{"formula": "KAgC₂", "sg": "P4/mmm", "xc": "rMS-RPBEl", "mean atomic volume [Å³/atom]": 26.5}
{"formula": "Ba₃Ag₂Zn₂", "sg": "Immm", "xc": "r²SCAN", "stiffness matrix element C11 [GPa]": 31.5, "stiffness matrix element C12 [GPa]": 23.0, "stiffness matrix element C13 [GPa]": 16.2, "stiffness matrix element C22 [GPa]": 37.7, "stiffness matrix element C23 [GPa]": 23.4, "stiffness matrix element C33 [GPa]": 22.9}
{"formula": "Eu₂(CN₂)Br₂", "sg": "C2/m", "xc": "r²SCAN", "mean Bader charge on europium atoms [e]": 1.57, "mean Bader charge on carbon atoms [e]": 1.71, "mean Bader charge on nitrogen atoms [e]": -1.65, "mean Bader charge on bromine atoms [e]": -0.78}
{"formula": "AuAlS₂", "sg": "I4̄2d", "xc": "r²SCAN", "total magnetic moment per atom [Bohr magnetons per atom]": 0.00}